According to PBEsol, AgNiCu2 [Cm] has a formation energy per atom of 0.13 eV/atom. At the PBEsol level, AgAl3 [I4/mmm] shows a θ_D from the mean sound velocity of 306.9 K. In the lab, MoO3 (Pnma) shows an optical gap of 3.05 eV (direct edge, optical spectra). At the DD-r2SCANH with spin-orbit coupling level, MoO3 [P4/ncc, no. 130] shows a calculated bandgap of 1.80 eV. According to HSE06 (33% exact exchange in cubic BN) defect energies in mass action, diamond (C), doped with 10^19.5 cm⁻³ B, grown at 1700 °C (remark: in holes, at the solubility limit) has a log10 of the doping limit in cm⁻³ of 18.43. According to r2SCAN, Li3BiBrCl5 [P1, no. 1] (remark: without LO-TO splitting) has a maximum zone-center phonon frequency (no LO-TO splitting) of 287 cm-1. According to HSEsol, a sheet of GePtS2Se2 [P2/m] (2 layers) has a calculated minimum direct band gap of 1.787 eV. At the LDA level, Rb2TeCl6 [Fm-3m, no. 225] shows a Hill-averaged Poisson ratio of 0.298, a polycrystalline P-wave velocity of 3.197 km/s, a transverse elastic wave velocity in the polycrystal of 1.714 km/s and a θ_D from the mean sound velocity of 190.9 K. At the PBE level, GeO2 [Cc, no. 9] (ε_biax = -0.75% in the (001) plane) (remark: doubtful) shows a harmonic average of the effective mass of holes over crystal directions of 4.828 mₑ. At the PBEsol level, TiNbC2 [P-3m1] shows a formation energy per atom of -0.37 eV/atom. In the lab, ZnF2 (P42/mnm) shows a band gap of 7.0 eV. At the MS2 level, rutile-type ZnF2 shows a calculated bandgap of 3.63 eV. According to PBEsol+DMFT at 600 K, A-site-ordered perovskite YMn3Al4O12 has a proportion of states on the magnetic ions at the poorer edge of the DMFT band gap, defined as 0 if the gap is absent or set by a broad band of 62 % and a site-averaged persistent magnetic moment μ_Mn in DMFT of 4.0 μ_B. At the r2SCAN+U level, CrWCl6 [R3, no. 146] (remark: the magnetic order is undecided) shows a net magnetization of 0.75 μB per atom.